Crystal & Symmetry & Theory & Hyperbolic window width [eV] & Average interband ε₂ between 800 and 2500 nm \\
\hline
Nb2Pd3Cu & P4/mmm & r2SCAN meta-GGA & 0.00 & 56 \\
AlGe$_4$Pd$_3$Sr$_2$ & P$\bar{4}$m2 & r2SCAN meta-GGA & 0.00 & 34 \\
Ni$_{12}$Sn$_3$W & P4/mmm & r2SCAN meta-GGA & 0.00 & 57 \\
AlSi$_2$Th$_2$ & Immm & r2SCAN meta-GGA & 0.00 & 36 \\
IrMg$_3$Zn$_2$ & P2/m & r2SCAN meta-GGA & 0.00 & 46 \\
Ag$_4$Ba$_3$Ge$_2$ & C2/m & r2SCAN meta-GGA & 0.00 & 25 \\
InNi$_7$Sb$_2$ & I4/mmm & r2SCAN meta-GGA & 0.00 & 54 \\
Cu$_{15}$Zn & P4/mmm & r2SCAN meta-GGA & 0.00 & 5.9 \\
BiSn$_3$ & P4/mmm & r²SCAN+rVV10 & 0.00 & 64 \\
AuSn5P4 & I4/mmm & r2SCAN meta-GGA & 0.00 & 46 \\
GeScZn$_2$ & P4/mmm & r2SCAN meta-GGA & 0.00 & 22 \\
Al$_2$BaPd$_3$ & P6/mmm & r2SCAN meta-GGA & 0.00 & 31 \\
Sr2CaSn6 & C2/m & r2SCAN meta-GGA & 0.00 & 33 \\
Cu$_8$LaZn$_4$ & I4/mmm & r2SCAN meta-GGA & 0.00 & 55 \\
Ca3Ag2Au9 & Immm & r2SCAN meta-GGA & 0.00 & 46 \\
Ca$_3$Ga$_9$Rh$_2$ & Immm & r2SCAN meta-GGA & 0.00 & 33 \\